Calculated properties

formula; symmetry; system; method; remark; result; experimental value
Sr2Sc2Sb2S; I4/mmm; -; r2SCAN+rVV10; -; "mean Bader basin volume (Sr) 22.0 Å³; mean Bader basin volume (Sc) 12.6 Å³; mean Bader basin volume (Sb) 52.0 Å³; mean Bader basin volume (S) 24.6 Å³"; -
TlMnO3; C2/c; -; HSE06 hybrid DFT; -; "computed least direct gap 1.38 eV; computed band gap with spin-orbit coupling 1.23 eV"; -
K6Ti2O7 (11-1) surface; P21/c; -; r2SCAN meta-GGA; -; surface energy 0.5 J/m2; -
BiMgO(PO4); P21/c; -; r2SCAN meta-GGA; -; "mean on site force constant (Bi) 223 N/m; mean on site force constant (Mg) 157 N/m; mean on site force constant (P) 990 N/m; mean on site force constant (O) 302 N/m"; -
BaUO4 (barium uranate); Pbcm; (102) surface plane, terminated by O over O and 2 O; r2SCAN meta-GGA; -; surface energy 0.7 J/m2; -
Heusler ScCo2Sn; -; -; r2SCAN meta-GGA; -; "colour CIELAB (L*) 74; colour CIELAB (a*) -1; colour CIELAB (b*) 1; colour CIELAB (C*) 1"; -
Sr5AuZn4; P4/mmm; -; r2SCAN meta-GGA; -; states at Fermi level with spin-orbit coupling 0.67 per eV per atom; -
BaSc2F8; C2; -; r2SCAN meta-GGA; -; computed least direct gap 7.10 eV; -
MoTeSe on WSeS; -; -; HSE06 with r2SCAN's spin-orbit shift; -; "computed lower sheet's gap 1.90 eV; computed upper sheet's gap 1.59 eV"; -
LiMnTiF6; P321; -; r2SCAN+U; -; "energy above hull 0.0 meV/atom; density 3.58 g/cm³"; density 3.571 g/cm³ (trigonal, LiMnGaF6 type, X-ray density)
PbS2; Pa-3; electrons; r2SCAN+SOC; The undoped crystal's own electrons and holes change the coefficient by 10 μV/K or more up to 10¹⁸ per cm³ at 600 K and up to 10¹⁹ at 900 K, and the second set's often at heavier doping and lower temperature too. Those values, of which some even have their sign reversed, hang on the gap, and on giving electrons and holes the same relaxation time. r2SCAN usually makes a gap too narrow. HSE06 gives these bands a gap of 1.00 eV; "highest power factor over relaxation time (300 K) 25 ×10¹⁰ W/(m K² s); highest power factor over relaxation time (600 K) 41 ×10¹⁰ W/(m K² s); highest power factor over relaxation time (900 K) 46 ×10¹⁰ W/(m K² s)"; -
Au (111) coating on TaC (110) (rock salt structure); -; -; r2SCAN+rVV10; -; "work of separation 3.16 J/m²; work of adhesion (at most twice the metal's surface energy) 2.45 J/m²; contact angle 0 degrees; spacing 2.19 Å"; -